Calculated properties

rMS-RPBEl run on PtLa2Ge (Amm2, orthorhombic) finished: cell volume per atom = 26.1 Å³ per atom
r2SCAN run on Ca3Mg7Ga4 (C2/m) finished: plasma energy ħω_p = 3.57 eV, root mean square (RMS) electron velocity on the Fermi surface = 5.30 ×10⁵ m/s, product of resistivity and mean free path = 21.6 ×10⁻¹⁶ Ω m², minimum plasma energy ħω_p = 3.03 eV, highest plasma frequency ωp in any direction = 4.05 eV, resistivity scaling figure of merit ρλ for the best axis = 16.9 ×10⁻¹⁶ Ω m²
r2SCAN run on Zn2Cu10Sb4S13 (I-42m, tetragonal) finished: hull distance = 57 meV atom⁻¹, cohesive energy of the solid = 3.47 eV atom⁻¹, calculated density = 4.97 g/cm3, formation energy E_f calculated with spin–orbit coupling (SOC) = -0.350 eV atom⁻¹
r2SCAN run on In4CuPd15 (P4/mmm, tetragonal) finished: first-neighbor distance r(Pd–Cu) = 2.70 Å, shortest Pd–Pd bond length = 2.70 Å, first-neighbor distance r(Pd–In) = 2.81 Å
LDA run on ZrTaWMo (Pm) finished: density of states N(E) averaged over approximately EF ± 0.2 eV = 0.991 states/eV per atom, mean carrier speed at the Fermi energy = 4.454 10⁵ m/s
r2SCAN run on Zn2HoTbAs2O2 (P4mm, tetragonal) finished: formation energy from the elements = -2.06 eV atom⁻¹
r2SCAN run on ordered Hf0.5Zr0.5P (P6_3mc, hexagonal) finished: shear modulus μ = 88.1 GPa, Young's modulus of elasticity = 220 GPa, transverse contraction ratio = 0.25, calculated density = 7.51 g/cm3, bulk modulus = 146 GPa, universal anisotropy index A^U = 0.61
PET-OMAD-S (machine-learned potential) run on HfPd3Te2Se6 (P1) finished: shear modulus (VRH average) = 17.60 GPa, modulus of elasticity (Hill average) = 47.34 GPa, isotropic Poisson ratio (VRH) = 0.345, longitudinal wave speed cL in a polycrystal = 3.078 km/s, polycrystalline transverse sound velocity = 1.498 km/s, θD^el = 179.8 K
r2SCAN run on BaSr3Sn2 (Pmc21), at 300 K finished: a-axis lattice thermal conductivity of a single 100 nm grain = 0.70 W/m·K, lattice contribution to the thermal conductivity along b within one grain of size 100 nm = 0.69 W/m·K, intragrain lattice thermal conductivity along c for a grain size of 100 nm = 0.68 W/m·K
r2SCAN run on Au3Ni4YO12 (Im-3, cubic) finished: TC = 466 K, mean-field transition temperature TMF = 659 K, Weiss temperature = 659 K, spin-wave bandwidth = 735 meV
r²SCAN+SOC run on CuPO3 (R-3, rhombohedral) finished: VB spin splitting = 0.00 meV, spin-splitting parameter α of the valence band = 0.00 eV Å, CB spin splitting = 0.00 meV, spin-splitting parameter α of the conduction band = 0.00 eV Å
r²SCAN+rVV10 with HSE06 band edges run on rhombohedral LaCuO2(01-12) with a trigonal SiTe2(01-11) overlayer (remark: this method failed a lab check: a barrier's change between two metals on one substrate) finished: n-type Schottky barrier = 2.63 eV, p-type Schottky barrier = 1.18 eV
r2SCAN run on aluminum iodate (10-10) surface (P6_3, hexagonal), O-terminated, with O, I and O beneath, from the bulk band edges finished: E_vac − E_CBM = 4.66 eV
HSEsol run on BeZn6Te7 (R3) finished: calculated smallest direct gap = 2.535 eV
r²SCAN with HSE06 band edges run on 21R-SiC (R3m), C vacancy, site 3a at 0 0 0.13, in the growth that favours it most finished: formation energy (charge +2, Fermi level at VBM) = 0.46 eV, formation energy (charge +1, Fermi level at VBM) = 2.18 eV, formation energy (charge 0, Fermi level at VBM) = 4.26 eV, formation energy (charge -1, Fermi level at VBM) = 7.05 eV, formation energy (charge -2, Fermi level at VBM) = 9.99 eV
r2SCAN run on NiCo (C2/m, monoclinic) finished: saturation magnetization = 1.42 T, DOS spin polarization at EF = -67 % [experiment: NiCo (Fm-3m): saturation moment per atom = 1.2 μB (extrapolated to 0 K and infinite field, magnetic induction)]
r2SCAN run on EuH2SiO4 (I-42d) finished: hull distance = 40 meV atom⁻¹, cohesive energy of the solid = 5.24 eV atom⁻¹, calculated density = 4.83 g/cm3
r²SCAN+SOC run on Na2Sb2(C2O4)F6 (C2/c), electrons (remark: The electrons are so heavy that they may hop rather than move in bands, which the calculation assumes) finished: largest ratio of power factor to scattering time at 300 K = 4.2 ×10¹⁰ W/(m K² s), largest ratio of power factor to scattering time at 600 K = 4.5 ×10¹⁰ W/(m K² s), largest ratio of power factor to scattering time at 900 K = 4.0 ×10¹⁰ W/(m K² s)
r2SCAN run on La2PtGa2 (C2/m) finished: density of states at the Fermi level with spin-orbit coupling = 0.73 per eV per atom
r2SCAN run on Zn3LiRbO4 (Cm, monoclinic) finished: electric field gradient Vzz at Rb = 1.20 ×10²¹ V/m², Rb quadrupolar asymmetry parameter ηQ = 0.35, size of the Rb NMR quadrupolar coupling CQ = 3.86 MHz, highest Rb NQR frequency = 1.97 MHz, electric field gradient Vzz at Li = 0.29 ×10²¹ V/m², Li quadrupolar asymmetry parameter ηQ = 0.44
r²SCAN+rVV10 run on cubic YP(100)/monoclinic Ba2ZnO3(001) junction (remark: this method failed a lab check: work of separation) finished: ideal work of separation (W_sep) = 0.93 J m⁻²
HSE06 run on Ni3Rb2Te4 (Fmmm, orthorhombic) finished: calculated Eg = 1.15 eV
r²SCAN+rVV10 run on InYS2 (R3m, rhombohedral) finished: shear modulus μ = 21.3 GPa, Young's modulus of elasticity = 55.1 GPa, transverse contraction ratio = 0.29, calculated density = 4.37 g/cm3, bulk modulus = 44.0 GPa, universal anisotropy index A^U = 0.52
r²SCAN+rVV10 with HSE06 band edges run on SnZrS3 (Pnma, orthorhombic), native Zr interstitial (remark: further charges may be stable) finished: full width at half maximum of the emission band at 300 K for electron capture at charge +4 = 0.31 eV